Calculated properties

At the r2SCAN meta-GGA level, Re3PtFe4 in Fmm2, No. 42 (remark: doubtful: it includes the strain energy of another functional's geometry) shows an E_f of 0.28 eV/atom.